Computed values

1. orthorhombic CdZn₃TeSSe₂ (Amm2): r2SCAN energy of formation -0.70 eV/atom
2. Sc2Au4ZnSn (R-3m): r2SCAN unscreened plasma energy of free electrons 4.82 eV, least unscreened plasma energy over polarisations 4.74 eV, lowest plasmon 12.36 eV, plasmonic quality −ε1/ε2 at 633 nm 0.64, sunlight absorbed by an opaque piece 35 %, daylight through a 10 nm film 30 %
3. hexagonal Mg₃PdIn₃Ge₂ (P6̄2m): r2SCAN permittivity at 633 nm (ε1) -6.2, permittivity at 633 nm (ε2) 36
4. tetragonal ThCd₂Pb (P4/mmm): r2SCAN states at the Fermi level 0.47 per eV per atom
5. Na2LiGaSb2 (Ibam): r2SCAN+rVV10 nearest neighbours (Ga–Sb) 2.72 Å, nearest neighbours (Li–Sb) 2.84 Å, nearest neighbours (Na–Sb) 3.17 Å
6. triclinic KLiNp₂Br₈ (P1̄): r2SCAN+rVV10 mean electron mass 27.00 m_e
7. tetragonal HoRu₂P₂ (I4/mmm): r2SCAN interband ε2 (0.5 eV) 27, interband ε2 (0.75 eV) 22, interband ε2 (1 eV) 24, interband ε2 (1.25 eV) 21, interband ε2 (1.5 eV) 17, interband ε2 (2 eV) 14
8. La5Mo4O16 (P1): r2SCAN+U bulk modulus 139 GPa
9. monoclinic NaScTi₂O₆ (P2₁/m): PBE0 net moment 0.00 μB/atom
10. tetragonal Tb₂PbTe (I4₁/amd): r2SCAN density 8.90 g/cm³, energy above competing phases -28 meV/atom, states at Fermi level 0.15 per eV per atom
11. NaZn13-type LaCu₁₃: r2SCAN states at the Fermi level per eV per atom of its element (La 5d) 0.76, states at the Fermi level per eV per atom of its element (La 4f) 0.10, states at the Fermi level per eV per atom of its element (Cu 3d) 0.087
12. orthorhombic La₃GaOS₅ (Pnma), (101)-oriented surface, top layer LaGaS₂, then S: r2SCAN outer atoms move out from slab middle (Ga) -0.27 Å, outer atoms move out from slab middle (La) -0.49 Å
13. hexagonal Eu₄OBr₆ (P6₃mc): r2SCAN+rVV10 site moments (O) -0.08 μB
14. cubic PtIn₆Ge₂O₉ (Fm3̄m): r2SCAN computed band gap 2.02 eV
15. monoclinic CrNbS₅ (P2₁/m), (100)-oriented surface, top layer S, then S and S: r2SCAN+rVV10 moment within spheres of topmost atoms (Cr) 2.56 μB
16. hexagonal BaAgAs (P6̄m2): r2SCAN+rVV10 interband onset 0.72 eV, sunlight absorbed by an opaque piece 61 %, daylight through a 10 nm film 23 %, width of hyperbolic range 0.00 eV, mean interband ε2 from 800 to 2500 nm 2.5